Computed values

MgCu₂SiSe₂S₂ (#5) / DFT (r2SCAN) / minimum anti-site pair energy: 0.36 eV
Rb2Te3 (Cmc21), elements: metals / r²SCAN+rVV10 / minimum anti-site pair energy: 1.44 eV
CsAg2VS4 (Ama2), elements: metals / r²SCAN+rVV10 / minimum anti-site pair energy: 1.52 eV
InTm₂Te (#63) / DFT (r2SCAN) / minimum anti-site pair energy: 1.03 eV
ZrYN₂ (#166) / DFT (r2SCAN) / minimum anti-site pair energy: 0.48 eV
CoMn₅ (#65) / DFT (r2SCAN) / minimum anti-site pair energy: -0.33 eV
Nb₂K₃S₁₁ (#15) / r²SCAN+rVV10 / minimum anti-site pair energy: 3.55 eV